Computed values

* Cs₃IO₅ [Cmcm, No. 63], Sr substituting for Cs (Sr_Cs), 8e site (0.27, 0, 0), in equilibrium with the decomposition products of the host: r²SCAN with HSE06 band edges formation energy with Fermi level in mid gap 0.77 eV